DFT results

According to PBEsol, CaCdCoAs2 (space group I-4m2) has a net moment per formula unit of 0.00 μB.
At the MVS level, IrCr₂AsO₈ (space group Cmmm, no. 65) (remark: doubtful; another spin order may be lower) shows a net moment per formula unit of 4.00 μB.